Simulation summary

Task: estimate the MACE-MPA-0 (machine-learned potential) result for SnZrBa2O6 in P4/mmm, no. 123.
Answer: lowest optical phonon at the zone centre (negative if imaginary) 79.60 cm⁻¹

Task: estimate the DFT (PBEsol) result for BaAgSn in P63/mmc.
Answer: theoretical band gap 0.00 eV

Q: What does r2SCAN+U give for Y2NiRuO6 in P21/c?
A: The rms displacement at 298 K (Y, a) is 0.071 Å, the rms displacement at 298 K (Y, b) is 0.062 Å, the rms displacement at 298 K (Y, c) is 0.071 Å, the rms displacement at 298 K (Ni, a) is 0.066 Å, the rms displacement at 298 K (Ni, b) is 0.065 Å and the rms displacement at 298 K (Ni, c) is 0.062 Å.

Task: estimate the r2SCAN meta-GGA result for the point defect V_Te[0] (site 2 of 2) in ordered CdS0.2Te0.8 in I-4m2, no. 119 (supercell of 30 atoms).
Answer: mean outward shift of the defect site's first shell of neighbours -0.423 Å and largest shift of a host atom 0.947 Å

Task: estimate the r2SCAN meta-GGA result for Sn4Pt2La3 in C2/m, no. 12.
Answer: volume 27.4 Å³ per atom

Q: What does r2SCAN meta-GGA give for ordered Ta0.25Nb0.75As0.5P0.5 in Cm, no. 8 (biaxially strained by +2.25% in the (001) plane, cell otherwise fixed)?
A: The energy relative to the unstrained cell is 20.30 meV/atom and the mean in-plane stress, positive in tension is 8.504 GPa.

Task: estimate the r2SCAN+U result for Ba2Co2ClF7 in P21/m (at 300 K).
Answer: cubic forces at classical thermal displacements percent of harmonic 23, four phonon percent of heat carrying phonons scattering 21 and tunnelling percent of conductivity 38

Q: What does GLLB-SC give for chlorogermane in Cmc2_1, no. 36 (at a pressure of 2 GPa)?
A: The theoretical band gap is 7.48 eV.